DFT results

DFT (PBEsol) predicts that HfTiMnNi in P4mm has a density of electronic states g(E) within roughly 0.2 eV on either side of the Fermi level of 0.752 states/eV per atom and an average Fermi velocity of 3.254 10⁵ m/s.
WC gives WPt5 in P4/mmm a density of electronic states g(E) within roughly 0.2 eV on either side of the Fermi level of 1.217 states/eV per atom.
DFT (PBEsol) gives Pd2AuIn3 in P-3m1 a density of electronic states g(E) within roughly 0.2 eV on either side of the Fermi level of 0.256 states/eV per atom.
DFT (r2SCAN) gives La2Pd3NiAl2 in P3m1 a density of electronic states g(E) within roughly 0.2 eV on either side of the Fermi level of 0.574 states/eV per atom.
DFT (PBEsol) predicts that CoRuAgCu in Pmm2 has a density of electronic states g(E) within roughly 0.2 eV on either side of the Fermi level of 1.072 states/eV per atom, an average Fermi velocity of 2.886 10⁵ m/s, a spin polarisation in the vicinity of the Fermi level of -41.55 %, an isotropic shear modulus μ (Hill approximation) of 60.04 GPa, a modulus of elasticity (Hill average) of 163.4 GPa and a largest on-site spin moment of 1.559 μB.
hybrid DFT (HSE06) gives MnFeCoSn in Pmmm (constrained to the MnCoRuSn lattice) a density of electronic states g(E) within roughly 0.2 eV on either side of the Fermi level of 0.351 states/eV per atom, a spin polarisation in the vicinity of the Fermi level of -36.06 % and a largest on-site spin moment of 4.049 μB.
DFT (PBEsol) predicts that Cd4Sb2Se in I4/mmm has a density of electronic states g(E) within roughly 0.2 eV on either side of the Fermi level of 0.480 states/eV per atom.
SCAN+rVV10 predicts that the (11-20) facet of SnSi8C in R3m (7.5-Å-thick slab) has a density of electronic states g(E) within roughly 0.2 eV on either side of the Fermi level of 0.225 states/eV per atom.
DFT (PBEsol) predicts that Sr2MnO3 in Immm (+0.5% [010] uniaxial strain) has a density of electronic states g(E) within roughly 0.2 eV on either side of the Fermi level of 0.187 states/eV per atom, a spin polarisation in the vicinity of the Fermi level of -21.67 %, a largest on-site spin moment of 2.766 μB, a strain energy per atom of 0.255 meV/atom and a uniaxial normal stress (compression negative) of 1.020 GPa.
DFT (r2SCAN) predicts that TiNi in P4/nmm has a density of electronic states g(E) within roughly 0.2 eV on either side of the Fermi level of 1.205 states/eV per atom and an average Fermi velocity of 2.203 10⁵ m/s.
rev-vdW-DF2 gives CuAl2-type Ta2Ni a density of electronic states g(E) within roughly 0.2 eV on either side of the Fermi level of 1.024 states/eV per atom.
HSE03+SOC predicts that BaZnGa in Imm2 (constrained to the SrZnGa lattice) has a density of electronic states g(E) within roughly 0.2 eV on either side of the Fermi level of 0.445 states/eV per atom.
DFT (PBEsol) gives HfOsCoGa in F-43m (on the lattice of HfFeCoGa) a density of electronic states g(E) within roughly 0.2 eV on either side of the Fermi level of 0.202 states/eV per atom, an average Fermi velocity of 2.653 10⁵ m/s and a largest on-site spin moment of 0.000 μB.
DFT (PBEsol) predicts that SnTi3C2Se2 in P3m1 has a density of electronic states g(E) within roughly 0.2 eV on either side of the Fermi level of 0.392 states/eV per atom.
HSE03+SOC gives BaAu2Bi2 in P21/m (on the lattice of BaAu2Sb2) a density of electronic states g(E) within roughly 0.2 eV on either side of the Fermi level of 0.272 states/eV per atom.
hybrid DFT (HSE06) gives the (0001) facet of Fe2Co3 in R-3m (12.1-Å-thick slab) a density of electronic states g(E) within roughly 0.2 eV on either side of the Fermi level of 0.234 states/eV per atom, a spin polarisation in the vicinity of the Fermi level of -15.48 % and a largest on-site spin moment of 3.205 μB.
DFT (r2SCAN) predicts that Nb3Mo4 in R3m has a density of electronic states g(E) within roughly 0.2 eV on either side of the Fermi level of 0.529 states/eV per atom.
DFT (r2SCAN) predicts that a (101) film of V5W4Ru (slab thickness ca. 9 Å, Miller indices {510} in the underlying cubic lattice, Cr substitution at the outermost V positions) has a density of electronic states g(E) within roughly 0.2 eV on either side of the Fermi level of 0.845 states/eV per atom, a spin polarisation in the vicinity of the Fermi level of 6.78 % and a largest on-site spin moment of 1.169 μB.
DFT (r2SCAN) predicts that the (100) facet of MnFe7 in I4/mmm (5.9-Å-thick slab) has a density of electronic states g(E) within roughly 0.2 eV on either side of the Fermi level of 0.842 states/eV per atom, a spin polarisation in the vicinity of the Fermi level of -58.96 % and a largest on-site spin moment of 4.032 μB.
AM05 gives PbLa3Te4 in Cmmm a density of electronic states g(E) within roughly 0.2 eV on either side of the Fermi level of 0.733 states/eV per atom.
r2SCAN+D3(BJ)-ATM gives CuSn in P6/mmm a density of electronic states g(E) within roughly 0.2 eV on either side of the Fermi level of 0.383 states/eV per atom.
DFT-LDA gives ScZrN2 in P4/mmm a density of electronic states g(E) within roughly 0.2 eV on either side of the Fermi level of 0.226 states/eV per atom and an average Fermi velocity of 8.622 10⁵ m/s.
DFT (PBEsol) predicts that the (100) facet of Ti5In2Sn in I4/mmm (6.2-Å-thick slab) has a density of electronic states g(E) within roughly 0.2 eV on either side of the Fermi level of 1.519 states/eV per atom.
r2SCAN+D4 predicts that Sr2CuO3 in Immm (+2% biaxial strain in the (010) plane, other dimensions held) has a density of electronic states g(E) within roughly 0.2 eV on either side of the Fermi level of 0.120 states/eV per atom.